Computed values

Heusler ScCu2Ga [Fm-3m] / r2SCAN meta-GGA / magnetic moment: 0.00 μB/formula unit